When Zn3PBr2Cl (space group No. 6) is calculated with r2SCAN+rVV10 shifted to the HSE06 gap, the onset of direct absorption at 1 per μm is 3.33 eV, the calculated onset above band gap is 0.50 eV, the onset of direct absorption at 10 per μm is 4.32 eV, the direct absorption at 589 nm is 0.00 per μm and the efficiency of an ideal solar cell 0.5 μm thick by direct absorption is 3.2 %.
We ran r2SCAN+rVV10 on CsAuTe (space group Pmma) and found that its elastic constant (C11) is 21.3 GPa, its elastic constant (C12) is 12.2 GPa, its elastic constant (C13) is 15.8 GPa, its elastic constant (C22) is 25.3 GPa, its elastic constant (C23) is 12.0 GPa and its elastic constant (C33) is 25.4 GPa.
When CaPO3F·2H2O (space group No. 2) is calculated with r2SCAN+rVV10, the elastic constant (C44) is 11.7 GPa, the elastic constant (C55) is 26.7 GPa, the elastic constant (C66) is 24.9 GPa, the elastic constant (C14) is -4.8 GPa, the elastic constant (C15) is -4.7 GPa and the elastic constant (C16) is 13.2 GPa.
When V3Mn2Al (space group No. 123) is calculated with HSE, the calculated band gap is 0.0 eV.